Within r2SCAN+rVV10 shifted to the HSE06 gap, NaAuUTe3 (Cmcm, orthorhombic) is found to have a theoretical onset above band gap of 0.47 eV, an onset of direct absorption at 10 per μm of 1.76 eV, a direct absorption at 589 nm of 12 per μm and an efficiency of an ideal solar cell 0.5 μm thick by direct absorption of 20.2 %.

Ta2V (P4/mmm, tetragonal) was studied in HSE06, where its energy of formation equals 0.0 eV/atom.

Ca2(O2)Br3 (C2/m) was studied in HSE06, where its sizes of the largest moments within atomic spheres (O) equals 0.33 μB.

HfPd8 (I4/mmm, tetragonal) was studied in r²SCAN, where its width of hyperbolic range equals 0.00 eV and its mean interband ε2 from 800 to 2500 nm equals 39.

Within r²SCAN, LaMg3Pd (P21/m, monoclinic) is found to have a reflectance (450 nm) of 59 %, a reflectance (550 nm) of 64 %, a reflectance (633 nm) of 68 % and a reflectance (650 nm) of 68 %.

Within r2SCAN with HSE06 band edges, the O self-interstitial (O_i) in YVO4 (yttrium orthovanadate) (Cmcm, orthorhombic) (in the growth limit that most favours this defect) is found to have a formation energy with Fermi level in mid gap of 2.28 eV.

Substitutional Al on the Sb site (Al_Sb) in stibnite antimony trisulfide (on the 4c site with fractional coordinates (0.35, 0.25, 0.96)) was studied in r2SCAN+rVV10 with HSE06 band edges (remark: further charges may be stable), where its transition level above valence band (0/-2) equals 1.53 eV and its transition level below conduction band (0/-2) equals 0.30 eV.

Ti2GaC MAX phase (P63/mmc, hexagonal) was studied in r²SCAN, where its energy of formation equals -0.9 eV/atom.

Within r2SCAN with the coupling to phonons, SrNi2P2 (I4/mmm, tetragonal) is found to have a Sommerfeld coefficient γ in r2SCAN of 11.01 mJ/(mol K²).

Within PET-OMAD-S (machine-learned potential), Pd5S2 (C2/c) is found to have a lowest optical phonon at the zone centre (negative if imaginary) of 57.61 cm⁻¹.

Within PBEsol, Ti2Si5C7 (R3m, rhombohedral) is found to have an elastic constant C33 of 418.1 GPa, an elastic constant C44 of 38.87 GPa, a Poisson's ratio (Hill average) of 0.311, a longitudinal speed of sound in a polycrystal of 9.623 km/s, a transverse speed of sound in a polycrystal of 5.037 km/s and an elastic Debye temperature of 753.3 K.

Within PBEsol, In (indium) (I4/mmm, tetragonal) (+3% axial strain along [001] at fixed cross-section) is found to have a reflectance at 589 nm of 88.40 %, a refractive index at 589 nm of 1.134, an extinction coefficient at 589 nm of 5.878, a refractive index at 193 nm of 0.122 and an extinction coefficient at 193 nm of 1.767. When unstrained In (I4/mmm) is measured, the refractive index is 1.76 (at 1000 nm).

Within r²SCAN, Mg3GeN (Pm-3m, cubic) is found to have a nearest neighbours (Mg–N) of 2.12 Å and a nearest neighbours (Mg–Ge) of 3.00 Å.

Zr3Tc in contact with a-HfO2 was studied in r²SCAN (remark: a learned potential made the glass; this method failed a lab check: effective work function on HfO₂), where its effective work function equals 3.52 eV.

As substituting for C (site 1 of 3) in SnSi5C3Ge3 (Pmm2) (1 in 12) was studied in r²SCAN, where its substitution energy equals -0.4 eV.

Within r²SCAN, Cu2PdTe2Se (C2/m, monoclinic) is found to have a volume of 23 Å³/atom.

SrCuSF (P4/nmm) was studied in PBEsol, where its bulk modulus equals 77 GPa.

Pm-3m BaSnO3(110)/Pnma LaScO3(001) was studied in r2SCAN+rVV10 with HSE06 band edges, where its valence offset (film less substrate) equals -0.47 eV and its conduction offset (film less substrate) equals -3.73 eV.

ScZnGa6 (Cmmm, orthorhombic) was studied in r²SCAN, where its nearest neighbours (Zn–Ga) equals 2.54 Å, its nearest neighbours (Ga–Ga) equals 2.60 Å and its nearest neighbours (Sc–Ga) equals 2.86 Å.

Within r²SCAN, NbW3Mo4 (Pmmm, orthorhombic) is found to have an interband ε2 (0.5 eV) of 33, an interband ε2 (0.75 eV) of 25, an interband ε2 (1 eV) of 29, an interband ε2 (1.25 eV) of 33, an interband ε2 (1.5 eV) of 34 and an interband ε2 (2 eV) of 23.

Pd5Au2Bi (I4/mmm, tetragonal) was studied in r²SCAN, where its shear modulus equals 34.8 GPa, its Young's modulus equals 97.1 GPa, its Poisson ratio equals 0.40, its density equals 14.2 g/cm³, its hydrostatic bulk modulus equals 155 GPa and its universal anisotropy index equals 0.96.

CsKRhCl6 (P312, trigonal) was studied in r2SCAN+rVV10, where its electron density of states mass equals 9.6 m_e, its effective density of conduction states at 300 K equals 7.5e+20 per cm³, its distance to the next conduction band of its spin equals 1.84 eV, its hole mass equals 25 m_e, its hole density of states mass equals 14 m_e and its effective density of valence states at 300 K equals 1.3e+21 per cm³.

Y2WCrSi2C (Cm, monoclinic) was studied in r2SCAN + SOC, where its spin magnetisation equals 0.07 T.

Within r²SCAN, TlSr16Sc15O40 (Cm, monoclinic) is found to have a density of 4.62 g/cm³, an energy above competing phases of 78 meV/atom and a cohesive energy of 6.15 eV/atom.